formula & symmetry & functional & result \\
\hline
Sn2PtSSe5 & P3m1 & rVV10 & lowest optical-branch frequency at the BZ center (negative for an imaginary mode) 23.03 cm⁻¹ \\
HfAgIn & Pmmn & r²SCAN & ⟨V_Bader⟩(Hf) 19.1 Å^3; ⟨V_Bader⟩(Ag) 19.5 Å^3; ⟨V_Bader⟩(In) 22.7 Å^3 \\